## trigonal Mg3O4Zn (P3m1, No. 156), +1.5% (0001) biaxial strain
LAK results
theoretical minimum vertical band gap: 2.850 eV